Simulation summary

We ran DFT-r2SCAN on Pt4Rh3As10P4 [No. 14] and found that its net magnetization is 0.0 Bohr magnetons per atom.